First-principles data

- MnSb2O6 in P42/mnm: r²SCAN+U unit cell volume (Z = 2) 211.0 Å³
- CsLaBi intermetallic in I4/mmm, no. 139: MACE-MPA-0 (machine-learned potential) unit cell volume (Z = 4) 560.7 Å³, volume per atom 46.72 Å³
- Zr₂Se₃ (zirconium selenide) in P-31c, no. 163: r2SCAN unit cell volume (20 atoms) 474.6 Å³
- LaSc₅Al₂O₁₂ (lanthanum scandium aluminum oxide) in Cm, no. 8: PBEsol unit cell volume (40 atoms) 461.4 Å³, volume per atom 11.54 Å³
- La₄Cu₆MnS₁₀ (lanthanum copper manganese sulfide) in P-1, no. 2: r²SCAN0 conventional cell volume (Z = 1) 409.1 Å³
- BiTe₂ (bismuth telluride) in C2/m, no. 12: r²SCAN+rVV10 cell volume (24 atoms) 842.4 Å³, volume per atom 35.10 Å³
- Cu7Se2S2 in Cmmm: r2SCAN unit-cell volume 350.0 Å³, number of atoms in the cell 22
- Co2Cu7 in P-31m: r²SCAN+rVV10 volume of the conventional unit cell 100.5 Å³, number of formula units Z 1